## Y2FeIr4Ge3 (space group P-4m2)
r2SCAN results
plasma frequency: 2.15 eV
rms Fermi velocity: 2.59 ×10⁵ m/s
resistivity times mean free path: 30.1 ×10⁻¹⁶ Ω m²
lowest plasma frequency: 1.65 eV
highest plasma frequency: 2.36 eV
resistivity times mean free path along best axis: 25.5 ×10⁻¹⁶ Ω m²

## monoclinic NpCd2CuO6 (space group C2/m), Mössbauer hyperfine parameters of 237Np
r2SCAN results
isomer shift against NpAl2 (Np): -59 mm/s

## orthorhombic Sc2MnTeO8 (space group Cmmm)
r2SCAN+U results
nearest neighbours (Mn–O): 1.87 Å
nearest neighbours (Te–O): 1.90 Å
nearest neighbours (Sc–O): 2.02 Å

## orthorhombic ordered Sn0.75Ge0.25O2 (space group Pmmm)
MS1 results
calculated smallest direct gap: 1.231 eV

## rhombohedral NpEuO4 (space group R-3m)
r2SCAN+U results
magnetic moment: 1.33 μB/atom

## monoclinic Np2KS4 (space group P2/m)
r2SCAN+rVV10 results
mean Bader charge (K): 0.83 e
mean Bader charge (Np): 1.97 e
mean Bader charge (S): -1.19 e

## CuAu-ordered Ga2SbAs (space group P-4m2), (100) surface, ending in GaSb over GaAs, from the bulk band edges
HSE06 results
surface electron affinity: 4.29 eV

## monoclinic BiTl2Ag3O6 (space group C2/m), (100) in-plane biaxial strain of +1.6%
PBEsol results
lowest optical phonon at the zone centre (negative if imaginary): 13.67 cm⁻¹

## trigonal Pa2AcO6 (space group P-3m1)
r2SCAN results
sizes of spin moments (with spin-orbit coupling, Pa): 0.30 μB
net spin moment (with spin-orbit coupling): 0.79 μB per formula unit

## orthorhombic Mn5Sb (space group Cmmm)
r2SCAN results
unscreened plasma energy of free electrons: 3.46 eV
least unscreened plasma energy over polarisations: 2.50 eV
lowest plasmon: 15.46 eV
sunlight absorbed by an opaque piece: 47 %
daylight through a 10 nm film: 28 %
width of hyperbolic range: 0.00 eV

## β-manganese(IV) oxide
MS2 results
magnetic moment: 0.00 μB/atom

## L10 manganese aluminum
r2SCAN results
mean on site force constant (Mn): 136 N/m
mean on site force constant (Al): 133 N/m